Calculated properties

Q: What does r²SCAN give for YbAg2Si2 [I4/mmm, no. 139]?
A: The electron phonon coupling lambda is 0.15, the three lowest branches share of lambda is 22 %, the superconducting temperature is 0.00 K, the superconducting temperature anisotropic is 0.00 K, the Sommerfeld coefficient with phonon enhancement is 5.3 mJ/(K² mol of formula units) and the states of both spins at Fermi level is 0.39 per eV per atom.

Task: estimate the r²SCAN result for RbBa2TeO6 [P21/c, no. 14].
Answer: field gradient Vzz (Rb) -4.29 ×10²¹ V/m², field gradient's asymmetry (Rb) 0.56, quadrupole coupling size (Rb) 13.8 MHz, highest NQR line (Rb) 7.28 MHz, field gradient Vzz (Ba) -7.26 ×10²¹ V/m² and field gradient's asymmetry (Ba) 0.46

Q: What does r²SCAN give for the (111) surface plane of Rh2MnGa [Fm-3m, no. 225] (outermost layer Rh, subsurface Ga)?
A: The work function is 4.37 eV.

Task: estimate the r²SCAN result for Sr2PdZn6 [P-3m1, no. 164].
Answer: absorption of a small sphere in water (400 to 700 nm) 21 μm²/μm³ and absorption of a small sphere in water (700 to 1350 nm) 3.5 μm²/μm³

Q: What does HSE give for Zr incorporated on the Y sublattice in RbYS2 [R-3m, no. 166] (remark: further charges may be stable)?
A: The transition level above valence band (+1/0) is 2.73 eV and the transition level below conduction band (+1/0) is 0.53 eV.

Q: What does an optimally tuned hybrid (PBE-based) give for Zn3GeAs2S2 [P-4m2]?
A: The tuned share of exact exchange at short range is 26.2 % and the spread of the Wannier function that it's tuned on is 2.91 Å².

Q: What does r2SCAN with HSE06 band edges give for Zr incorporated on the In sublattice in In2(CN2)3 [R-3c, no. 167] (atomic chemical potentials pinned by the products of host decomposition) (remark: further charges may be stable)?
A: The formation energy with Fermi level in mid gap is -0.06 eV.

Task: estimate the HSE result for Bi2MgTiO6 [P21/c, no. 14].
Answer: computed least direct gap 3.61 eV, computed band gap with spin-orbit coupling 2.97 eV, density 8.13 g/cm³ and energy above competing phases 53 meV/atom

Q: What does r²SCAN give for the (10-12) surface plane of T2-MgAl2C2?
A: The surface energy is 1.75 J/m2.

Q: What does r²SCAN give for Eu2ZnGa [Fm-3m, no. 225]?
A: The states at the Fermi level per eV per atom of its element (Eu 5d) is 0.45, the states at the Fermi level per eV per atom of its element (Eu 4f) is 0.45, the states at the Fermi level per eV per atom of its element (Zn 3d) is 0.007, the states at the Fermi level per eV per atom of its element (Ga 4s) is 0.032 and the states at the Fermi level per eV per atom of its element (Ga 4p) is 0.85.

Q: What does r²SCAN give for W2Rh3B5 [Imm2, no. 44]?
A: The colour CIELAB (L*) is 79, the colour CIELAB (a*) is 1, the colour CIELAB (b*) is -1 and the colour CIELAB (C*) is 2.

Q: What does r²SCAN give for YSc(AsO4)2 [I-4m2, no. 119]?
A: The largest shear thickness coupling k2 is 1.0 %, the largest clamped film e31f is 0.33 C/m² and the largest harvesting figure is 1.1 GPa.

Q: What does r2SCAN+rVV10 give for CoSn(10-10) (P6/mmm) grown on Ba3V2O8(0001) (R-3m), coincidence cell 2?
A: The shortest distance across is 2.27 Å and the interface dipole is 2.61 eV.

Q: What does r²SCAN give for CeRhPbH2 [P63/mmc]?
A: The states at the Fermi level per eV per atom of its element (Ce 5d) is 0.78, the states at the Fermi level per eV per atom of its element (Ce 4f) is 0.70, the states at the Fermi level per eV per atom of its element (Rh 4d) is 0.76, the states at the Fermi level per eV per atom of its element (Pb 6s) is 0.011, the states at the Fermi level per eV per atom of its element (Pb 6p) is 0.88 and the states at the Fermi level per eV per atom of its element (H 1s) is 0.027.

Task: estimate the r2SCAN+U result for Ba2CuMo2F14 [C2/c].
Answer: magnetisation 0.12 T

Q: What does r²SCAN give for Er5Ge3C [P63/mcm, no. 193]?
A: The nearest neighbours (Er–C) is 2.44 Å and the nearest neighbours (Er–Ge) is 2.97 Å.

Task: estimate the SevenNet-l3i5 (machine-learned potential) result for Ce2Ni4InSi3 [P-4m2, no. 115].
Answer: volume 16.3 Å³/atom

Q: What does HSE06+D3 give for Sr2TeCl2 [R-3m]?
A: The computed band gap is 3.65 eV.

Task: estimate the HSE result for interstitial Te in CdTe [P6422].
Answer: transition level above valence band (+2/0) 0.17 eV and transition level below conduction band (+2/0) 0.75 eV

Task: estimate the r2SCAN+rVV10 shifted to the HSE06 gap result for LiCu5Br6 [P3m1].
Answer: computed onset above band gap 0.23 eV, onset of direct absorption at 10 per μm 4.74 eV, direct absorption at 589 nm 0.00 per μm and efficiency of an ideal solar cell 0.5 μm thick by direct absorption 5.4 %

Q: What does r2SCAN with HSE06 band edges give for F incorporated on the Se sublattice in Cu2CdSnSe2S2 [C2, no. 5] (Δμ at the growth limit of lowest defect ΔH_f) (remark: further charges may be stable)?
A: The formation energy with Fermi level at valence band top (charge +1) is 0.61 eV and the formation energy with Fermi level at valence band top (charge -1) is 2.22 eV.

Q: What does HSE give for Cl incorporated on the O site in amorphous WO (atomic ratio W:O = 25:75) (remark: this method failed its lab check; a learned potential made the glass; the carrier often lies away from the defect)?
A: The standard deviation over sites of the transition level above valence band (0/-1) is 0.29 eV and the standard deviation over sites of the transition level above valence band (+1/-1) is 0.19 eV.

Task: estimate the HSE06+D3(BJ) result for Te2SeO7 [Pmn21, no. 31].
Answer: mean electron effective mass 1.13 m_e

Task: estimate the r²SCAN result for PtCu5Ga2 [Pbam, no. 55].
Answer: absorption of a small sphere in water (400 to 700 nm) 22 μm²/μm³ and absorption of a small sphere in water (700 to 1350 nm) 3.2 μm²/μm³